Computed values

ZnInGa3ON4 [R3m] was studied in r2SCAN+rVV10, where its V/N equals 12.2 Å³/atom. Within r2SCAN+rVV10, TcTe<sub>7</sub>S<sub>4</sub>O<sub>28</sub> [P1] is found to have a modulus of rigidity (G) of 22 GPa and a Young's modulus E of 54 GPa. CeV<sub>3</sub>(BO<sub>3</sub>)<sub>4</sub> [R32] was studied in HSE06, where its maximum magnitude of the atomic-sphere moment μ(V) equals 1.55 μ_B and its maximum magnitude of the atomic-sphere moment μ(Ce) equals 0.95 μ_B. Within a dielectric-dependent hybrid + spin-orbit coupling, the KNbO<sub>3</sub>/KTa<sub>0.5</sub>Nb<sub>0.5</sub>O<sub>3</sub> heterojunction grown on SrTiO<sub>3</sub>(001) (remark: this method failed a lab check: barrier for electrons) is found to have a barrier height for electrons going from KNbO<sub>3</sub> to KTa<sub>0.5</sub>Nb<sub>0.5</sub>O<sub>3</sub> of 0.303 eV. Within r2SCAN+rVV10, BaGaAs [P3m1] is found to have a number of electrons in occupied 5p states per Ba atom of 5.9, a barycentre of the filled part of the Ba 5p band referenced to the valence band edge E<sub>v</sub> of -13.72 eV, a number of electrons in occupied 4s states per Ga atom of 1.5, a barycentre of the filled part of the Ga 4s band referenced to the valence band edge E<sub>v</sub> of -5.56 eV, a number of electrons in occupied 4p states per Ga atom of 2.2 and a number of electrons in occupied 4s states per As atom of 1.6. the CdTe(001)–Tl interface was studied in r2SCAN with HSE06 band edges (remark: this method failed a lab check: a barrier's change between two contacts on one III–V crystal; this method failed a lab check: a barrier's change between two nitrides or other such compounds on Si or Ge), where its Φ<sub>Bn</sub> equals 0.16 eV and its Φ<sub>Bp</sub> equals 1.09 eV. Within r²SCAN, Ca3Co8B6 [Fmmm] is found to have an enthalpy of formation of -0.26 eV atom⁻¹. Within r2SCAN+rVV10, hexagonal WC(10-10)/cubic TaN(100) is found to have an ideal work of separation (W<sub>sep</sub>) of 4.44 J/m^2, a d<sub>min</sub> (film–substrate) of 2.00 Å and a work function difference (WC minus TaN) of 2.57 eV. Within rev-vdW-DF2, ordered WS<sub>1.5</sub>Se<sub>0.5</sub> [Cm] (+2.4% biaxial strain parallel to (100)) is found to have a direction-averaged hole mass m<sub>h</sub> (harmonic mean) of 0.642 m_e, an elastic strain energy of 16.89 meV per atom and a direction-averaged in-plane stress σ<sub>ip</sub> (positive for tension) of 5.960 GPa. Within r²SCAN, PaPuGe<sub>2</sub>O<sub>8</sub> [I-4m2] is found to have a calculated smallest valence-to-conduction band separation at the same k-point of 0.42 eV and a calculated energy gap including spin-orbit interaction of 0.19 eV. Within r²SCAN, MnAsTe<sub>2</sub> [R-3m] (superlattice period 2 + 2) (remark: doubtful: it includes the strain energy of another functional's geometry) is found to have an enthalpy of formation of -0.06 eV atom⁻¹. Fe<sub>2</sub>(C<sub>2</sub>O<sub>4</sub>)(HPO<sub>4</sub>)<sub>2</sub>·4H<sub>2</sub>O [P2<sub>1</sub>/c] was studied in r2SCAN+U+rVV10, where its stiffness matrix element C<sub>46</sub> equals 12.9 GPa.